Computed values

* LaYAl₂O₆ (Imm2): vdW-DF-cx (remark: doubtful: it includes the strain energy of another functional's geometry) energy of mixing from LaAlO3 and YAlO3 in the Imma structure 15.71 meV/atom